Simulation summary

LiLa2AuO2Te2 in P-4m2
functional: HSE06
calculated smallest direct gap: 2.201 eV

Laves phase Fe₃U₂Ge
functional: r2SCAN
shear modulus G: 27 GPa
Young modulus: 75 GPa

tetragonal Mn₂BaP₂ in I4/mmm
functional: PBE+D3
enthalpy of formation: -0.8 eV/atom

tetragonal SbSO in I4/mmm, ε = +2% along [110], all other strain components zero
functional: PET-MAD-S 1.6 (machine-learned potential)
lowest Γ-point phonon frequency excluding acoustic modes (imaginary reported as negative): -97.76 cm^-1

triclinic Mn₈KO₁₆ in P1̄
functional: r2SCAN+U
K 3p orbital occupancy per atom: 6.0
occupied K 3p band center relative to the Fermi level: -12.68 eV
Mn 3d orbital occupancy per atom: 4.8
occupied Mn 3d band center relative to the Fermi level: -5.44 eV
O 2p orbital occupancy per atom: 4.9
occupied O 2p band center relative to the Fermi level: -4.62 eV

tetragonal HfMnCu₂S₄ in I4̄2m
functional: r2SCAN
lattice vibrational free energy at 50 K: 35 meV per atom
lattice vibrational free energy at 100 K: 30 meV per atom
lattice vibrational free energy at 200 K: 10 meV per atom
lattice vibrational free energy at 298 K: -20 meV per atom
lattice vibrational free energy at 600 K: -154 meV per atom
lattice vibrational free energy at 1000 K: -390 meV per atom

rhombohedral HfMn₃Ba₄O₁₂ in R3̄m
functional: r2SCAN + spin-orbit coupling
MAE per unit volume: -0.18 MJ/m³
magnetocrystalline anisotropy (MCA): -0.098 meV per magnetic atom

Y2(CN2)3 in R-3c, Ca on Y's site
functional: r2SCAN with HSE06 band edges
remark: further charges may be stable
emission FWHM at room temperature for electron capture in charge state 0: 0.56 eV